DFT results

Compound, Symmetry, Theory, Result
TaPtSe3Te, Cm, rev-vdW-DF2, volume of the conventional unit cell (Z = 2) 281.4 Å³
HfSn3S8, I-42m, DFT (PBE), volume of the conventional unit cell (Z = 2) 533.7 Å³
Nb3MoO6, P1, r2SCAN+U, volume of the conventional unit cell 116.3 Å³; number of atoms in the cell 10
PbZrN2, P3m1, PET-OMAD-S+D3(BJ) (machine-learned potential), volume of the conventional unit cell 74.32 Å³; number of atoms in the cell 4
CsSnGaF6, P1, CAM-B3LYP, volume of the conventional unit cell 170.8 Å³; number of atoms in the cell 9; volume per atom 18.98 Å³
Bi7Cu8GeS16, Pm, r2SCAN meta-GGA, volume of the conventional unit cell (Z = 1) 691.8 Å³
LaLuAl2O6, I-42m, DFT-LDA, volume of the conventional unit cell (20 atoms) 202.1 Å³
Ba4Al6O13, I-43m, HSE06 hybrid DFT, volume of the conventional unit cell 805.9 Å³; number of formula units Z 2
Ba3P6O6N8, P-3, r2SCAN meta-GGA, volume of the conventional unit cell 302.0 Å³; number of formula units Z 1; volume per atom 13.13 Å³
NbSiC2, P63mc, r2SCAN meta-GGA, volume of the conventional unit cell 98.38 Å³; number of atoms in the cell 8
TlGaSiO4, P63, r2SCAN meta-GGA, volume of the conventional unit cell 215.7 Å³; number of atoms in the cell 14
MgAgBi, F-43m, r2SCAN meta-GGA, volume of the conventional unit cell (Z = 4) 296.6 Å³; volume per atom 24.71 Å³